Computed values

PbY6GeC2 (space group No. 225) was studied in PBEsol, where its volume of the unit cell equals 890.3 Å³ and its number of formula units Z equals 4. Within r2SCAN, La6IrNi (space group P-1) is found to have a volume of the unit cell (Z = 1) of 278.1 Å³.